DFT results

compound & symmetry & method & result \\
\hline
KNa$_2$Sb & Fm$\bar{3}$m & MACE-MPA-0 (machine-learned potential) & cell volume (Z = 4) 460.5 Å³ \\
LaNiCm$_2$O$_6$ & P$\bar{1}$ & DFT-r2SCAN & conventional cell volume (10 atoms) 140.2 Å³ \\
YTiO$_3$ & R3c & MACE-MPA-0 (machine-learned potential) & unit cell volume (hexagonal axes) 363.8 Å³; number of formula units Z 6; volume per atom 12.13 Å³ \\
InAlF$_6$ & Imma & DFT-r2SCAN & volume of the unit cell 554.9 Å³; number of formula units Z 4; volume per atom 17.34 Å³ \\
HgZnO$_2$ & R$\bar{3}$m & DFT (LDA) & unit cell volume (hexagonal axes) 152.4 Å³; number of formula units Z 3 \\
tungsten dinitride (WN$_2$) & Fd$\bar{3}$m & MS1 & cell volume (24 atoms) 621.3 Å³ \\
SrIn & Cmcm & DFT-r2SCAN & cell volume (Z = 4) 283.3 Å³ \\
B2 rhodium aluminide & Pm$\bar{3}$m & DFT-HSE06 & volume of the conventional unit cell 26.15 Å³; number of formula units Z 1 \\